| Formula | Symmetry | Functional | Unit cell volume [Å³] | Number of formula units Z |
|---|---|---|---|---|
| Y₃Sb₅O₁₂ | I4̄3m, cubic | HSE06 hybrid DFT | 1253 | 4 |